DFT results

DFT-r2SCAN predicts that Ti3RhP2 (P-4m2) has a colour CIELAB (L*) of 80, a colour CIELAB (a*) of -2, a colour CIELAB (b*) of 4 and a colour CIELAB (C*) of 4.
DFT-r2SCAN predicts that Ca₈Au₂N₃ (C2/m) has a colour CIELAB (L*) of 50, a colour CIELAB (a*) of 1, a colour CIELAB (b*) of -15 and a colour CIELAB (C*) of 15.
DFT-r2SCAN predicts that Mn₄AuAlC₂ (P6̄m2) has a colour CIELAB (L*) of 77, a colour CIELAB (a*) of 2, a colour CIELAB (b*) of 4 and a colour CIELAB (C*) of 4.
DFT-r2SCAN gives La2RhZn5 (Cmcm) a colour CIELAB (L*) of 82, a colour CIELAB (a*) of 2, a colour CIELAB (b*) of 4 and a colour CIELAB (C*) of 4.